We ran PBEsol on zinc-blende Si<sub>0.5</sub>Ge<sub>0.5</sub> (under uniaxial strain of +2% in the [001] direction) and found that its mean electron effective mass is 0.27 m_e.